Within PBE+D3(BJ), AlNbN<sub>2</sub>Br<sub>2</sub> (Pm) is found to have a unit cell volume of 103.6 Å³ and a number of formula units Z of 1.
Within r2SCAN, NaZrIr5Si2 (P4/mmm) is found to have a unit cell volume (Z = 1) of 143.4 Å³ and a volume per atom of 15.93 Å³.
RbPbCuCl5 (C2/c) was studied in r²SCAN+U+rVV10, where its unit cell volume equals 968.6 Å³, its number of formula units Z equals 4 and its volume per atom equals 30.27 Å³.
B2 NiAl (Pm-3m) was studied in PBE, where its unit cell volume (2 atoms) equals 24.26 Å³ and its volume per atom equals 12.13 Å³.